Calculated properties

* trigonal LaCu3Sb2 (space group P-3m1): OFR2 electronic DOS in a window of about ±0.2 eV centered on the Fermi energy 0.106 states/eV per atom
* alpha-Zr (space group P63/mmc): DFT-r2SCAN α_V/3 at 100 K 4.4 10⁻⁶/K, α_V/3 at 200 K 5.7 10⁻⁶/K, α_V/3 at 300 K 6.0 10⁻⁶/K, α_V/3 at 400 K 6.2 10⁻⁶/K, α_V/3 at 500 K 6.3 10⁻⁶/K, α_V/3 at 700 K 6.4 10⁻⁶/K; vs experiment: linear thermal expansion coefficient = 5.85 10⁻⁶/K (298 K, commercial purity)